formula	space group	case	method	surface ionisation potential of the most stable crystal face from one-shot GW [eV]	G0W0 electron affinity of the most stable surface [eV]
La2O2(CN2)	P-3m1, No. 164	(10-11) surface plane	band alignment in G0W0 (on r2SCAN's bands)	6.57	0.86